DFT results

[r2SCAN+U] CsUCl5 [C2/c, No. 15]: band center ε_3p − E_VBM of occupied Cl states = -2.27 eV
[r2SCAN+U+rVV10] TlBa2MnCl8 [P-1, No. 2]: band center ε_3d − E_VBM of occupied Mn states = -3.80 eV, number of 3p electrons per chlorine atom in filled states = 5.6, band center ε_3p − E_VBM of occupied Cl states = -1.83 eV
[r2SCAN+rVV10] NbI2Br2Cl [P-1, No. 2]: band center ε_3p − E_VBM of occupied Cl states = -2.72 eV
[r2SCAN+rVV10] Bi6MnTe10 [R-3m, No. 166]: band center ε_5s − E_VBM of occupied Te states = -10.86 eV, number of 5p electrons per tellurium atom in filled states = 4.4, band center ε_5p − E_VBM of occupied Te states = -2.41 eV
[r2SCAN+rVV10] Ba2InAsS5 [Cmc21, No. 36]: band center ε_5s − E_VBM of occupied In states = -6.30 eV, number of 5p electrons per indium atom in filled states = 1.6, number of 3p electrons per sulfur atom in filled states = 4.9, band center ε_3p − E_VBM of occupied S states = -1.94 eV
[r2SCAN+rVV10] BaInSb [Cm, No. 8]: band center ε_5s − E_VBM of occupied Sb states = -8.67 eV, number of 5p electrons per antimony atom in filled states = 4.1, band center ε_5p − E_VBM of occupied Sb states = -1.81 eV
[r2SCAN+rVV10] SrCdInCl5 [C2/c]: band center ε_3p − E_VBM of occupied Cl states = -2.31 eV
[DFT (r2SCAN)] TlCr3V2S8 [Cm, No. 8]: band center ε_3d − E_VBM of occupied V states = -2.18 eV, number of 3p electrons per sulfur atom in filled states = 4.7, band center ε_3p − E_VBM of occupied S states = -3.48 eV